Q: What does r2SCAN give for monoclinic NbNi2Pt6 in C2/m (remark: metallic, and in good metals electrons carry most of the heat)?
A: The bulk over shear modulus is 2.70, the longitudinal sound speed is 4.57 km/s, the transverse sound speed is 2.27 km/s, the mean sound speed is 2.55 km/s, the Debye temperature is 311 K and the minimum lattice thermal conductivity is 0.85 W/(m K).

Task: estimate the r2SCAN result for CaIn5 in Cmmm (remark: metallic, and in good metals electrons carry most of the heat).
Answer: bulk over shear modulus 3.54, longitudinal sound speed 2.97 km/s, transverse sound speed 1.35 km/s, mean sound speed 1.52 km/s, Debye temperature 152 K and minimum lattice thermal conductivity 0.36 W/(m K)

Q: What does r2SCAN give for GaSb3(PO4)6 in R3?
A: The bulk over shear modulus is 1.39, the longitudinal sound speed is 6.09 km/s, the transverse sound speed is 3.69 km/s, the mean sound speed is 4.08 km/s, the Debye temperature is 517 K and the minimum lattice thermal conductivity is 1.4 W/(m K).

Task: estimate the r2SCAN result for monoclinic Nb6VW2 in C2/m (remark: metallic, and in good metals electrons carry most of the heat).
Answer: bulk over shear modulus 5.24, longitudinal sound speed 4.85 km/s, transverse sound speed 1.89 km/s, mean sound speed 2.15 km/s, Debye temperature 249 K and minimum lattice thermal conductivity 0.73 W/(m K)

Q: What does r2SCAN+rVV10 give for triclinic C20H16Cl2N4O8Pt in P-1?
A: The bulk over shear modulus is 2.68, the longitudinal sound speed is 3.43 km/s, the transverse sound speed is 1.71 km/s, the mean sound speed is 1.92 km/s, the Debye temperature is 266 K and the minimum lattice thermal conductivity is 0.82 W/(m K).

Q: What does r2SCAN give for tetragonal La2RuInC in P4/mmm (remark: metallic, and in good metals electrons carry most of the heat)?
A: The bulk over shear modulus is 2.42, the longitudinal sound speed is 4.44 km/s, the transverse sound speed is 2.29 km/s, the mean sound speed is 2.56 km/s, the Debye temperature is 267 K and the minimum lattice thermal conductivity is 0.62 W/(m K).

Task: estimate the r2SCAN+U+rVV10 result for orthorhombic VOBr2 in Immm.
Answer: bulk over shear modulus 1.45, longitudinal sound speed 4.42 km/s, transverse sound speed 2.65 km/s, mean sound speed 2.93 km/s, Debye temperature 317 K and minimum lattice thermal conductivity 0.71 W/(m K)

Task: estimate the r2SCAN result for orthorhombic SrP6N12H4 in Fmm2.
Answer: bulk over shear modulus 1.54, longitudinal sound speed 7.94 km/s, transverse sound speed 4.68 km/s, mean sound speed 5.19 km/s, Debye temperature 700 K and minimum lattice thermal conductivity 2.0 W/(m K)

Task: estimate the r2SCAN result for hexagonal Fe3Sn2Ge in P6/mmm (remark: metallic, and in good metals electrons carry most of the heat).
Answer: bulk over shear modulus 1.89, longitudinal sound speed 4.79 km/s, transverse sound speed 2.67 km/s, mean sound speed 2.97 km/s, Debye temperature 342 K and minimum lattice thermal conductivity 0.84 W/(m K)

Q: What does r2SCAN give for tetragonal Sr5Zn2Sn in I4/mcm (remark: metallic, and in good metals electrons carry most of the heat)?
A: The bulk over shear modulus is 2.03, the longitudinal sound speed is 3.27 km/s, the transverse sound speed is 1.78 km/s, the mean sound speed is 1.99 km/s, the Debye temperature is 179 K and the minimum lattice thermal conductivity is 0.35 W/(m K).

Task: estimate the r2SCAN result for tetragonal MnCo3Al2 in P4/mmm (remark: metallic, and in good metals electrons carry most of the heat).
Answer: bulk over shear modulus 1.48, longitudinal sound speed 7.13 km/s, transverse sound speed 4.25 km/s, mean sound speed 4.70 km/s, Debye temperature 620 K and minimum lattice thermal conductivity 1.7 W/(m K)

Task: estimate the r2SCAN+rVV10 result for orthorhombic PbBrCl in Pnma.
Answer: bulk over shear modulus 2.25, longitudinal sound speed 2.93 km/s, transverse sound speed 1.55 km/s, mean sound speed 1.73 km/s, Debye temperature 172 K and minimum lattice thermal conductivity 0.37 W/(m K)